First-principles data

compound	space group	system	theory	result
Sc3Ni4Ge4	Immm	(001) surface, ending in ScGe2 over Sc and, on the other side, ending in Sc over 2 Ni	DFT-r2SCAN	mean surface energy 1.57 J/m²; mean tensile surface stress averaged over directions 1.5 N/m
InZr₂N(101̄1)	P6₃/mmc	N-terminated, with In beneath and, on the other side, In-terminated, with Zr beneath	DFT-r2SCAN	mean surface energy 1.59 J/m²; mean tensile surface stress averaged over directions 1.0 N/m
Ti₂Sr₂O₅(010)	Imma	TiO-terminated, with O beneath and, on the other side, O-terminated, with Sr beneath	DFT-r2SCAN	mean surface energy 1.10 J/m²; mean tensile surface stress averaged over directions 0.5 N/m
AlSc₂YC(001)	P4/mmm	YAl-terminated, with Sc₂C beneath and, on the other side, Sc₂C-terminated, with YAl beneath	DFT-r2SCAN	mean surface energy 1.33 J/m²; mean tensile surface stress averaged over directions 0.9 N/m
KMo6S8	R-3	(10-11) surface, ending in K over S and, on the other side, ending in S over MoS	DFT-r2SCAN	mean surface energy 0.41 J/m²; mean tensile surface stress averaged over directions 0.0 N/m
C₃₀H₂₈Co₂N₆O₁₀(101̄)	P1̄	terminated by H (out of CH₂), with 3 H (out of C₂H₃O), C₂H₂ (out of C₃H₃), C, 2 N (out of CoHN₂), 2 C (out of C₂O), CO (out of CNO), 2 H, C (out of CH), H, H, O, H, CH, half a layer of H, CN (out of CNO), C₂O, CoHN₂, C, C₃H₂ (out of C₃H₃) and C₂H₃O beneath and, on the other side, terminated by H (out of C₃H₃), with O (out of CNO), half a layer of H, H, O, H (out of CH), N (out of CNO), O (out of C₂O), CoH (out of CoHN₂), CH (out of C₃H₃), C₂O (out of C₂H₃O), 2 C, CH (out of CH₂) and C beneath	r²SCAN+rVV10	mean surface energy 0.28 J/m²; filled surface states above valence top 0.16 eV; empty surface states below conduction bottom 0.40 eV; mean tensile surface stress averaged over directions -0.1 N/m
tetragonal FeMnAs(100)	P4/nmm	FeMnAs-terminated, with FeMnAs beneath	DFT-r2SCAN	mean surface energy 1.29 J/m²; mean tensile surface stress averaged over directions 0.9 N/m
Al₉Mg₂La(0001)	R3̄m	terminated by half a layer of Mg, with Al beneath and, on the other side, terminated by half a layer of Mg, with 3 Al beneath	DFT-r2SCAN	mean surface energy 0.93 J/m²; mean tensile surface stress averaged over directions 0.9 N/m
Ti₅Si(101̄1)	R32	terminated by half a layer of Ti, with Ti and Ti beneath and, on the other side, terminated by half a layer of Ti, with Ti and Si beneath	DFT-r2SCAN	mean surface energy 2.27 J/m²; mean tensile surface stress averaged over directions 2.3 N/m
CaSc₃B₄O₁₂(112̄0)	R32	O-terminated, with 2 O and Sc beneath and, on the other side, terminated by 4 O, with 2 Sc beneath	DFT-r2SCAN	mean surface energy 1.08 J/m²; mean tensile surface stress averaged over directions 0.5 N/m
beta-Nb₂C(0001)	-	C-terminated, with 3 Nb beneath and, on the other side, terminated by 3 Nb, with 2 C beneath	DFT-r2SCAN	mean surface energy 3.28 J/m²; mean tensile surface stress averaged over directions 1.6 N/m
BeZnSe₂(100)	P4̄m2	BeSe-terminated, with ZnSe beneath and, on the other side, ZnSe-terminated, with BeSe beneath	DFT-r2SCAN	mean surface energy 0.47 J/m²; empty surface states below conduction bottom 0.42 eV; mean tensile surface stress averaged over directions 0.4 N/m
Mn2CoAl3	P4/mmm	(001) surface, ending in Al over Mn, Al and Co and, on the other side, ending in Mn over Al and Co	DFT-r2SCAN	mean surface energy 1.89 J/m²; mean tensile surface stress averaged over directions -0.3 N/m
IrRhVMg(101)	P4mm	terminated by half a layer of Mg, with Ir beneath and, on the other side, terminated by half a layer of Mg, with Rh beneath	DFT-r2SCAN	mean surface energy 2.31 J/m²; mean tensile surface stress averaged over directions 1.6 N/m
La2NiIrZn4	Amm2	(100) surface, ending in half a plane of Zn over LaNi and, on the other side, ending in half a plane of Zn over Zn and LaIr	DFT-r2SCAN	mean surface energy 1.24 J/m²; mean tensile surface stress averaged over directions 0.7 N/m
SnAgLu(112̄1)	P6̄2m	terminated by 2 Sn, with 2 Lu beneath and, on the other side, AgSn-terminated, with Lu beneath	DFT-r2SCAN	mean surface energy 1.10 J/m²; mean tensile surface stress averaged over directions 0.8 N/m
Al₃Au₂PtZrHf₂(011)	Amm2	Au-terminated, with Zr beneath and, on the other side, Al-terminated, with HfPtAl, Al, Au and Hf beneath	DFT-r2SCAN	mean surface energy 2.06 J/m²; mean tensile surface stress averaged over directions 1.7 N/m
SrLaPt2	Amm2	(100) surface, ending in LaPt over SrPt and, on the other side, ending in SrPt over LaPt	DFT-r2SCAN	mean surface energy 0.93 J/m²; mean tensile surface stress averaged over directions 0.9 N/m
PtBaAsO₆(101̄1)	P312	O-terminated, with O and Pt beneath and, on the other side, terminated by 2 O, with As beneath	DFT-r2SCAN	mean surface energy 0.74 J/m²; mean tensile surface stress averaged over directions 0.2 N/m
Al₄Fe₈U(100)	I4/mmm	Al-terminated, with Fe beneath and, on the other side, UFe₂Al₂-terminated, with Al beneath	DFT-r2SCAN	mean surface energy 1.93 J/m²; mean tensile surface stress averaged over directions 0.6 N/m
Sr2CuO2(CO3)	I4/m	(101) surface, ending in Cu2O2 over O and, on the other side, ending in O over 2 Sr, O and O3C	DFT-r2SCAN	mean surface energy 0.79 J/m²; empty surface states below conduction bottom 0.40 eV; mean tensile surface stress averaged over directions 1.3 N/m
ZnTa₃N(001)	Cmcm	TaZn-terminated, with Ta beneath and, on the other side, Ta-terminated, with N beneath	DFT-r2SCAN	mean surface energy 2.49 J/m²; mean tensile surface stress averaged over directions 5.4 N/m
AuSrBaO₃(201̄)	C2/m	terminated by half a layer of Ba, with O beneath and, on the other side, terminated by half a layer of Ba, with SrAuO beneath	DFT-r2SCAN	mean surface energy 0.79 J/m²; mean tensile surface stress averaged over directions 1.7 N/m
Y₆P₂Se₃S(100)	C2/m	YPSe-terminated, with Y beneath and, on the other side, Y-terminated, with SeS beneath	DFT-r2SCAN	mean surface energy 0.69 J/m²; mean tensile surface stress averaged over directions 1.5 N/m
Y₄CN(101)	Imma	terminated by 3 Y, with Y beneath and, on the other side, N-terminated, with 3 Y beneath	DFT-r2SCAN	mean surface energy 1.24 J/m²; mean tensile surface stress averaged over directions 0.2 N/m
L21 InMnPd₂(100)	-	MnIn-terminated, with 2 Pd beneath and, on the other side, terminated by 2 Pd, with MnIn beneath	DFT-r2SCAN	mean surface energy 1.60 J/m²; mean tensile surface stress averaged over directions 2.1 N/m
Zn₁₂Dy(110)	I4/mmm	terminated by half a layer of Zn, with 2 Zn and 2 Zn beneath and, on the other side, terminated by half a layer of Zn, with 2 Zn and DyZn₂ beneath	DFT-r2SCAN	mean surface energy 1.29 J/m²; mean tensile surface stress averaged over directions 1.5 N/m
CrMn₃O₆(112̄0)	R3̄	O-terminated, with Mn beneath	r²SCAN+U	mean surface energy 1.22 J/m²; filled surface states above valence top 0.23 eV; empty surface states below conduction bottom 0.11 eV; mean tensile surface stress averaged over directions -0.5 N/m
AlZn₃Ni₂La₂(001)	Cm	terminated by half a layer of Zn, with La beneath and, on the other side, terminated by half a layer of Zn, with Zn and LaNi beneath	DFT-r2SCAN	mean surface energy 1.29 J/m²; mean tensile surface stress averaged over directions 0.8 N/m
skutterudite Ru₄PrSb₁₂(211)	-	Sb-terminated, with PrRu (out of PrRu₂) and Sb beneath and, on the other side, terminated by Ru (out of PrRu₂), with Sb beneath	DFT-r2SCAN	mean surface energy 1.13 J/m²; mean tensile surface stress averaged over directions 0.3 N/m
Nb3Sb	Pm-3n	(110) surface, ending in Sb over Nb and, on the other side, ending in Nb over Nb and Nb	DFT-r2SCAN	mean surface energy 2.07 J/m²; mean tensile surface stress averaged over directions 2.8 N/m
Y₅Ge₂O₁₂(100)	C2/m	YGe₂O₄-terminated, with 4 O beneath and, on the other side, terminated by 4 O, with 2 Y beneath	DFT-r2SCAN	mean surface energy 1.25 J/m²; mean tensile surface stress averaged over directions 2.0 N/m